DFT results

Task: estimate the r2SCAN result for Li2Nb2OsIrGa2 (space group P-4m2).
Answer: states at Fermi level with spin-orbit coupling 0.54 per eV per atom

Q: What does r2SCAN give for HfMgZr2 (space group No. 160)?
A: The states at Fermi level with spin-orbit coupling is 1.12 per eV per atom and the cohesive energy with spin-orbit coupling is 4.66 eV/atom.

Task: estimate the r2SCAN result for FePt2Zn (space group No. 47).
Answer: states at Fermi level with spin-orbit coupling 0.40 per eV per atom and cohesive energy with spin-orbit coupling 4.54 eV/atom

Q: What does r2SCAN give for Au3PdZr2 (space group No. 99)?
A: The states at Fermi level with spin-orbit coupling is 0.32 per eV per atom.

Q: What does r2SCAN give for Nb6SbTe (space group Pm-3)?
A: The states at Fermi level with spin-orbit coupling is 0.41 per eV per atom.

Task: estimate the r2SCAN+rVV10 result for I4Ra4Rh (space group No. 12).
Answer: states at Fermi level with spin-orbit coupling 0.27 per eV per atom

Q: What does r2SCAN give for TaRuRhGa (space group I-4m2)?
A: The states at Fermi level with spin-orbit coupling is 0.26 per eV per atom.

Task: estimate the r2SCAN+rVV10 result for Y6AlSb2 (space group P-62m).
Answer: states at Fermi level with spin-orbit coupling 0.70 per eV per atom

Q: What does r2SCAN give for Ni3Sn-type Mn3Sn?
A: The states at Fermi level with spin-orbit coupling is 0.72 per eV per atom.

Q: What does r2SCAN+rVV10 give for As3AuSn4 (space group No. 160)?
A: The states at Fermi level with spin-orbit coupling is 0.23 per eV per atom.

Task: estimate the r2SCAN result for ordered PdSn0.5Si0.5 (space group No. 11).
Answer: states at Fermi level with spin-orbit coupling 0.30 per eV per atom

Q: What does r2SCAN+rVV10 give for AgBi6Pt (space group No. 148)?
A: The states at Fermi level with spin-orbit coupling is 0.57 per eV per atom.

Q: What does r2SCAN give for AuMg4Sn2 (space group No. 65)?
A: The states at Fermi level with spin-orbit coupling is 0.36 per eV per atom.

Task: estimate the r2SCAN result for Ca3Ir4Ge4 (space group I-43m).
Answer: states at Fermi level with spin-orbit coupling 0.58 per eV per atom

Task: estimate the r2SCAN result for Ca3La2O14Sb3 (space group No. 12).
Answer: states at Fermi level with spin-orbit coupling 0.29 per eV per atom

Q: What does r2SCAN give for GaIrO4 (space group No. 109)?
A: The states at Fermi level with spin-orbit coupling is 0.24 per eV per atom.

Q: What does r2SCAN give for CoGaSn (space group No. 216)?
A: The states at Fermi level with spin-orbit coupling is 0.64 per eV per atom.

Q: What does r2SCAN give for MoNiPt14 (space group P4/mmm)?
A: The states at Fermi level with spin-orbit coupling is 1.09 per eV per atom.

Task: estimate the r2SCAN+U+rVV10 result for Cl6MnRb2Tl (space group No. 2).
Answer: states at Fermi level with spin-orbit coupling 0.12 per eV per atom

Q: What does r2SCAN give for AcFeN5Th2 (space group No. 140)?
A: The states at Fermi level with spin-orbit coupling is 0.23 per eV per atom.

Task: estimate the r2SCAN+rVV10 result for Sb3Se6Sr (space group No. 11).
Answer: states at Fermi level with spin-orbit coupling 0.30 per eV per atom

Task: estimate the r2SCAN result for Ge4La2NiPt3 (space group No. 115).
Answer: states at Fermi level with spin-orbit coupling 0.57 per eV per atom

Task: estimate the r2SCAN result for MgSi2Yb2 (space group No. 127).
Answer: states at Fermi level with spin-orbit coupling 2.13 per eV per atom

Q: What does r2SCAN give for Fe3Si2W (space group No. 123)?
A: The states at Fermi level with spin-orbit coupling is 0.37 per eV per atom and the cohesive energy with spin-orbit coupling is 5.22 eV/atom.

Task: estimate the r2SCAN result for HfPd2Y (space group No. 123).
Answer: states at Fermi level with spin-orbit coupling 0.82 per eV per atom

Task: estimate the r2SCAN result for Cu2HfGe (space group Cmcm).
Answer: states at Fermi level with spin-orbit coupling 0.32 per eV per atom

Task: estimate the r2SCAN result for Li3NpS6Ti2 (space group No. 2).
Answer: states at Fermi level with spin-orbit coupling 0.06 per eV per atom

Task: estimate the r2SCAN result for BiS3Sc6 (space group No. 11).
Answer: states at Fermi level with spin-orbit coupling 0.54 per eV per atom

Task: estimate the r2SCAN result for La3PtSi2 (space group Pnma).
Answer: states at Fermi level with spin-orbit coupling 0.48 per eV per atom and cohesive energy with spin-orbit coupling 5.28 eV/atom

Task: estimate the r2SCAN+rVV10 result for AuSn4Te5 (space group No. 139).
Answer: states at Fermi level with spin-orbit coupling 0.34 per eV per atom

Q: What does r2SCAN give for Bi3O3S (space group No. 148)?
A: The states at Fermi level with spin-orbit coupling is 0.29 per eV per atom.

Q: What does r2SCAN give for Ta3AuC2 (space group P63/mmc)?
A: The states at Fermi level with spin-orbit coupling is 0.30 per eV per atom.